formula & symmetry & theory & remark & magnetic moment per formula unit [μB] \\
\hline
magnesium zinc nitride Mg$_2$ZnN$_2$ & #139 & r²SCAN & - & 0.00 \\
intermetallic Ti$_5$FeRh$_4$ & #123 & r²SCAN & - & 0.14 \\
CoNi2Ga & P4/mmm & mBEEF & - & 2.18 \\
ZnAl2TiN4 & P3m1 & r²SCAN & - & 0.00 \\
Co$_3$Se$_4$O$_{10}$Cl$_2$ & #12 & r2SCAN+U & - & 3.00 \\
La12Fe6Bi & Im-3 & r²SCAN & - & 2.5 \\
Sr3Ca3Al4Te2O18 & P321 & r²SCAN & - & 0.00 \\
tin arsenide Sn$_4$As$_3$ & #166 & r²SCAN & - & 0.00 \\
WVSe$_2$Te$_2$ & #156 & optB86b-vdW & another spin order may be lower & 0.85 \\
silver rhenium fluoride Ag$_2$ReF$_6$ & #164 & HSE06 & another spin order may be lower & 3.00 \\
vanadium titanium molybdenum sulfide V$_2$TiMoS$_8$ & #25 & r2SCAN+D3(BJ) & another spin order may be lower & 1.7 \\
half-Heusler NiTiSb & - & optB88-vdW & - & 0.00 \\
calcium chromium oxide CaCr$_2$O$_6$ & #12 & r2SCAN+U & - & 0.00 \\
strontium iron chromium oxide SrFeCr$_2$O$_8$ & #164 & r²SCAN & another spin order may be lower & 4.00 \\
scandium bismuth selenide Sc$_5$Bi$_4$Se & #166 & r²SCAN & - & 0.00 \\
barium ruthenium zinc oxide Ba$_2$RuZnO$_6$ & #225 & HSE06 & not the ground state & 2.0 \\